Computed values

Formula  Symmetry  Method  Result
Cu1 Pt2 Sn1  No. 123  DFT-r2SCAN  states at the Fermi level per eV per atom of its element (Pt 5d) 0.21; states at the Fermi level per eV per atom of its element (Cu 3d) 0.15; states at the Fermi level per eV per atom of its element (Sn 5s) 0.048; states at the Fermi level per eV per atom of its element (Sn 5p) 0.36
Cu6 Sn6 Sr1  No. 71  DFT-r2SCAN  states at the Fermi level per eV per atom of its element (Sr 4d) 0.31; states at the Fermi level per eV per atom of its element (Cu 3d) 0.094; states at the Fermi level per eV per atom of its element (Sn 5s) 0.10; states at the Fermi level per eV per atom of its element (Sn 5p) 0.33
Cu2 Sb1 Sc2  No. 127  DFT-r2SCAN  states at the Fermi level per eV per atom of its element (Sc 3d) 0.55; states at the Fermi level per eV per atom of its element (Cu 3d) 0.053; states at the Fermi level per eV per atom of its element (Sb 5s) 0.009; states at the Fermi level per eV per atom of its element (Sb 5p) 0.087
Al1 Pt2 Sc1  No. 47  DFT-r2SCAN  states at the Fermi level per eV per atom of its element (Sc 3d) 0.45; states at the Fermi level per eV per atom of its element (Pt 5d) 0.21; states at the Fermi level per eV per atom of its element (Al 3p) 0.19
Mg4Ag2Au  R-3m  DFT-r2SCAN  states at the Fermi level per eV per atom of its element (Ag 4d) 0.017; states at the Fermi level per eV per atom of its element (Au 5d) 0.037
TcAl4  Cm  DFT-r2SCAN  states at the Fermi level per eV per atom of its element (Tc 4d) 0.81; states at the Fermi level per eV per atom of its element (Al 3p) 0.19
Zr3CoCu2  Cmmm  DFT-r2SCAN  states at the Fermi level per eV per atom of its element (Zr 4d) 0.75; states at the Fermi level per eV per atom of its element (Co 3d) 0.18; states at the Fermi level per eV per atom of its element (Cu 3d) 0.12
Sc5 Zr3  No. 31  DFT-r2SCAN  states at the Fermi level per eV per atom of its element (Sc 3d) 1.03; states at the Fermi level per eV per atom of its element (Zr 4d) 1.12